Simulation summary

KEuSiS4 (space group P21); r2SCAN+D3; total magnetic moment per formula unit 6.00 μB
SrFe4Sb12 (space group Im-3); r2SCAN+rVV10 (remark: other calculations of this phase find no net moment); total magnetic moment per formula unit 1.99 μB
trigonal BiF6NiRb (space group P3); DFT-r2SCAN (remark: another spin order may be lower); total magnetic moment per formula unit 2.00 μB
GdIrRh2Ge2 (space group Imma); PBE+U (remark: another spin order may be lower); total magnetic moment per formula unit 7.1 μB
orthorhombic CoCuF6Rb2 (space group Cmmm); r2SCAN+U; total magnetic moment per formula unit 0.00 μB
monoclinic BF2H2KO2 (space group Cc); r2SCAN+rVV10; total magnetic moment per formula unit 0.00 μB
orthorhombic GeTe2 (space group Ibam); rev-vdW-DF2; total magnetic moment per formula unit 0.00 μB
triclinic La36O72SbW5 (space group P-1); DFT-PBEsol; total magnetic moment per formula unit 0.00 μB
cubic CrN; DFT-PBE (remark: not the ground state); total magnetic moment per formula unit 2.46 μB
monoclinic Ba2MnO3 (space group C2/c); r2SCAN+U; total magnetic moment per formula unit 0.00 μB
tetragonal AgBiBr8Cr2 (space group I422); r2SCAN+rVV10 (remark: not the ground state); total magnetic moment per formula unit 8.00 μB
tetragonal GeLi2MnO5 (space group P4/nmm); PBE+U; total magnetic moment per formula unit 0.00 μB
SiPOF5 (space group Cm); HSE06+D3; total magnetic moment per formula unit 0.00 μB
tetragonal Br4IK (space group I4/mcm); r2SCAN+rVV10; total magnetic moment per formula unit 0.00 μB
orthorhombic BeCs2F4 (space group Pnma); r2SCAN+rVV10; total magnetic moment per formula unit 0.00 μB
rhombohedral As2SrTh (space group R-3m); DFT-HSE06; total magnetic moment per formula unit 0.00 μB
trigonal AuBaLi2 (space group P-3m1); DFT-r2SCAN; total magnetic moment per formula unit 0.00 μB
hexagonal Ni10SrZr (space group P6/mmm); DFT-PBE (remark: another spin order may be lower); total magnetic moment per formula unit 2.93 μB
hexagonal AgCl2Li (space group P63mc); r2SCAN+rVV10; total magnetic moment per formula unit 0.00 μB
orthorhombic Ca2CdS2Se (space group Cmcm); r2SCAN+rVV10; total magnetic moment per formula unit 0.00 μB
MnAlSn (space group P4/nmm); DFT-PBEsol (remark: other calculations of this phase find no net moment); total magnetic moment per formula unit 1.94 μB
orthorhombic InLi2 (space group Cmcm); DFT-r2SCAN; total magnetic moment per formula unit 0.00 μB
Sc4NiPt2 (space group I4/mmm); DFT-PBEsol (remark: the magnetic order is undecided); total magnetic moment per formula unit 1.27 μB
tetragonal Al3Co2Cu2 (space group I4mm); DFT-r2SCAN (remark: another spin order may be lower); total magnetic moment per formula unit 1.26 μB